Calculated properties

[DFT (r2SCAN)] BaCoN [Pnma]: Neel temperature = 182 K, mean field temperature = 919 K, Curie Weiss temperature = -567 K, slowest magnon speed = 23 km/s
[r2SCAN+U+rVV10] Rb3K3CrBr8 [C2/m]: site moments (Cr) = 3.62 μB
[r2SCAN+rVV10] RuO4 [P-43n]: mean electron mass = 2.70 electron masses
[r2SCAN shifted to the HSE06 gap + spin-orbit coupling] BaSr2PbS4 [Imma]: onset of direct absorption at 1 per μm = 2.86 eV, calculated onset above band gap = 0.02 eV, onset of direct absorption at 10 per μm = 3.32 eV, direct absorption at 589 nm = 0.00 per μm, efficiency of an ideal solar cell 0.5 μm thick by direct absorption = 6.1 %
[DFT (r2SCAN)] Li8Sb2Te [Immm]: shear modulus = 25 GPa, Young's modulus = 58 GPa
[r2SCAN+U] V3BO6 [Pnma]: field gradient Vzz (B) = -0.57 ×10²¹ V/m², field gradient's asymmetry (B) = 0.42, quadrupole coupling size (B) = 0.561 MHz, highest NQR line (B) = 0.288 MHz
[HSE06 + spin-orbit coupling] Na2Mg(SO3)2·2H2O [P-1], free holes (remark: The holes are so heavy that they may hop rather than move in bands, which the calculation assumes): Seebeck coefficient at 300 K (doping 1e+18 per cm³) = 798 μV/K, Seebeck coefficient at 300 K (doping 1e+19 per cm³) = 600 μV/K, Seebeck coefficient at 300 K (doping 1e+20 per cm³) = 401 μV/K, Seebeck coefficient at 300 K (doping 1e+21 per cm³) = 197 μV/K
[r2SCAN+rVV10] CaSb [P-62m]: interband ε2 (3 eV) = 5.1, interband ε2 (5 eV) = 10
[r2SCAN+D3(BJ)] Ba2YO3F [P4/nmm]: energy of formation = -3.5 eV per atom
[r2SCAN + spin-orbit coupling] BaCuP [P63/mmc], conduction electrons (remark: The undoped crystal's own electrons and holes change the coefficient by 10 μV/K or more up to 10²⁰ per cm³ at 300 K, up to 10²¹ at 600 K and up to 10²¹ at 900 K, and the second set's often at heavier doping and lower temperature too. Those values, of which some even have their sign reversed, hang on the overlap, and on giving electrons and holes the same relaxation time. r2SCAN can close a real gap. HSE06 gives these bands no gap): Seebeck coefficient at 900 K (doping 1e+19 per cm³) = 1 μV/K, Seebeck coefficient at 900 K (doping 1e+20 per cm³) = -5 μV/K, Seebeck coefficient at 900 K (doping 1e+21 per cm³) = -45 μV/K
[DFT (PBEsol)] Sc3Sb2Te [P-3m1]: elastic constant C33 = 104.0 GPa, elastic constant C44 = 58.09 GPa, Poisson's ratio (Hill average) = 0.260, longitudinal speed of sound in a polycrystal = 4.651 km/s, transverse speed of sound in a polycrystal = 2.650 km/s, elastic Debye temperature = 301.9 K
[DFT (r2SCAN)] Sc3PdSe [Cmcm] (remark: metallic, and in good metals electrons carry most of the heat): bulk over shear modulus = 2.25, longitudinal sound speed = 5.13 km/s, transverse sound speed = 2.71 km/s, mean sound speed = 3.03 km/s, Debye temperature = 326 K, minimum lattice thermal conductivity = 0.76 W/(m K)
[DFT (r2SCAN)] Ti3Sn [Pm-3n]: unscreened plasma energy of free electrons = 2.74 eV, lowest plasmon = 16.53 eV, sunlight absorbed by an opaque piece = 44 %, daylight through a 10 nm film = 23 %, mean interband ε2 from 800 to 2500 nm = 36
[r2SCAN+rVV10 with HSE06 band edges] BeTe(111)B [F-43m] on CaGeN2(110) [I-42d], fit 2: valence offset (film less substrate) = 1.37 eV, conduction offset (film less substrate) = -0.254 eV
[DFT (r2SCAN)] V6Mo5Si [Immm]: resistivity times mean free path along worst axis = 15.2 ×10⁻¹⁶ Ω m²
[r2SCAN+rVV10] Cu2SnTe3 [Fdd2]: energy of formation = -0.1 eV per atom [measured: Cu2SnTe3 (phase not stated): formation enthalpy = -118.7 kJ/mol (298 K, EMF)]